First-principles data

| formula | symmetry | theory | result |
|---|---|---|---|
| Cu2Ga2TeSe3 | C2 | AMSET without the carriers' screening of phonons (r2SCAN's bands fitted to HSE06's, with spin-orbit coupling) | n-type Seebeck coefficient S (10¹⁹ cm⁻³, 900 K, AMSET) -187 uV/K; polar optical phonon scattering rate of electrons in the pure crystal at 900 K 39.6 per ps; polar optical phonon (POP) fraction of intrinsic electron scattering at 900 K 90 %; electrical conductivity at an electron concentration of 10¹⁹ cm⁻³ and 900 K (AMSET) 280 S/cm |
| Cs₄CdGa₁₂Sb₆P₄ | Cm, No. 8 | AMSET without the carriers' screening of phonons (r2SCAN's bands fitted to HSE06's, with spin-orbit coupling) | n-type Seebeck coefficient S (10¹⁹ cm⁻³, 900 K, AMSET) -453 uV/K; polar optical phonon scattering rate of electrons in the pure crystal at 900 K 51.9 per ps |